tetragonal Th2In in I4/mcm / r2SCAN / field gradient Vzz (Th) -37.2 ×10²¹ V/m² / field gradient's asymmetry (Th) 0.38 / quadrupole coupling size (Th) 2794 MHz / highest NQR line (Th) 816 MHz / field gradient Vzz (In) 11.1 ×10²¹ V/m² / field gradient's asymmetry (In) 0.00
melilite-type La2Be2GeO7, temp. 300 K / r2SCAN / frequency below which heat is carried (50%) 54 cm-1 / frequency below which heat is carried (90%) 136 cm-1
orthorhombic RbNa2As in Pmmn / r2SCAN+rVV10 / quadrupole coupling size (Na) 5.12 MHz / highest NQR line (Na) 2.57 MHz / field gradient Vzz (As) 4.07 ×10²¹ V/m² / field gradient's asymmetry (As) 0.57 / quadrupole coupling size (As) 30.6 MHz / highest NQR line (As) 16.1 MHz
monoclinic LiVF6 in C2/m / r2SCAN / hole mass (along b) 2.8 m_e / hole mass (along c) 3.2 m_e
monoclinic gallium sesquioxide, Be_Ga–V_Ga center / PBE0 (remark: Be_Ga–v_Ga can rearrange into a lower defect) / transition level above valence band (-2/-3) 2.82 eV
Hf2RuSi2 in C2/m / PBEsol / density of states within about 0.2 eV of the Fermi level 0.436 states/eV per atom / shear modulus (Hill average) 98.63 GPa / Young's modulus (Hill average) 250.7 GPa / Poisson's ratio (Hill average) 0.271 / longitudinal speed of sound in a polycrystal 5.457 km/s / transverse speed of sound in a polycrystal 3.060 km/s
rhombohedral ordered Ga0.25Al1.75O3 in R-3, point defect Mg_Al, Wyckoff position 18f (0.0, 0.5, 0.15) / HSE06 (remark: further charges may be stable) / transition level above valence band (+1/0) 0.55 eV / transition level below conduction band (+1/0) 6.90 eV / transition level above valence band (0/-1) 0.75 eV / transition level below conduction band (0/-1) 6.70 eV
hexagonal LuAl3C3 in P63/mmc / r2SCAN / hole mass (in the ab plane) 1.0 m_e / hole mass (along c) 0.16 m_e
tetragonal Ca2Au3InAl4 in P-4m2 / r2SCAN / absorption of a small sphere in water (400 to 700 nm) 22 μm²/μm³ / absorption of a small sphere in water (700 to 1350 nm) 5.7 μm²/μm³
hexagonal Ti6Si2P in P-62m / r2SCAN / reflectance (450 nm) 47 % / reflectance (550 nm) 47 % / reflectance (633 nm) 59 % / reflectance (650 nm) 60 %
tetragonal Nb2Rh2GaSb(101) surface in I-42d, outermost layer half a plane of Rh, subsurface NbSb, Rh and NbGa / r2SCAN / tensile surface stress averaged over directions 3.0 N/m
Y6IrIn2 in Amm2 / r2SCAN / mean Bader basin volume (Y) 20.4 Å³ / mean Bader basin volume (Ir) 41.3 Å³ / mean Bader basin volume (In) 44.4 Å³